r2SCAN+rVV10 gives Pnma PtGe(101) on Pm-3m Ca3PN(110) a d_min (film–substrate) of 1.82 Å and an interfacial dipole of 2.96 eV.
r2SCAN+D3(BJ)-ATM predicts that Sr4SbBiO [I4mm, #107] has a lowest ω_opt(Γ) (< 0 if imaginary) of 60.61 cm⁻¹, an average ε∞ of 7.606 and a zero-frequency electronic refractive index (directional average) of 2.758.
r2SCAN gives Cu3RuS4 [I-42m] a magnitude of the S quadrupole coupling constant of 9.56 MHz and a highest S NQR frequency of 4.79 MHz.
r2SCAN+rVV10 predicts that NaTlRuCl6 [C2, #5] has an energy above the convex hull of 60 meV/atom, a cohesive energy Ec of 3.18 eV/atom, a ρ of 3.75 g/cm3 and a formation energy with SOC of -1.159 eV/atom.
r2SCAN+U+rVV10 predicts that Mn(NH3)2I2 [C2/m, #12] has a magnitude of the Mn spin magnetic moment with spin-orbit coupling of 4.19 Bohr magnetons.
HSE06 gives TiNi2Si2 [I4/mmm] a near-Fermi-level density of states (DOS, window half-width ≈ 0.4 eV) of 0.493 states/eV per atom.
PET-OMat-S (machine-learned potential) predicts that Ti2VNi3 [R-3m, #166] has a heat of formation of -0.30 eV/atom.
PBEsol gives LaAg2Al2(100) surface [I4/mmm, #139] (d_slab = 9.0 Å) a near-Fermi-level density of states (DOS, window half-width ≈ 0.2 eV) of 0.734 states/eV per atom.
r2SCAN gives an isolated Cu impurity in Hf2Ti6C3N4 [P4332, #212] a copper heat of solution of 2.89 eV, a Cu solution enthalpy at saturation of 2.99 eV, a change in supercell volume due to one Cu atom of 9.5 Å³ and a heat of solution at saturation minus that from the element of 0.11 eV.
r2SCAN + SOC predicts that L12 Pd3Pt [Pm-3m, #221] has a Pd orbital magnetic moment (spin quantization axis along a) of 0.020 Bohr magnetons and a Pt orbital magnetic moment (spin quantization axis along a) of 0.188 Bohr magnetons.
WC gives PtGaAgZn [P4mm, #99] a near-Fermi-level density of states (DOS, window half-width ≈ 0.2 eV) of 0.337 states/eV per atom.
optB86b-vdW+U gives Zn6Se5S [P31m] (remark: doubtful: it includes the strain energy of another functional's geometry) a mixing enthalpy with respect to P63mc ZnS and P63mc ZnSe of 3.640 meV/atom.